{"formula": "PbBi₂OS₃", "sg": "#129", "xc": "r2SCAN+rVV10", "volume of the conventional unit cell (Z = 2) [Å³]": 318.2}
{"formula": "CaCu₂O₄", "sg": "#88", "xc": "r2SCAN+rVV10", "cell volume V (28 atoms) [Å³]": 301.8, "volume per atom [Å³]": 10.78}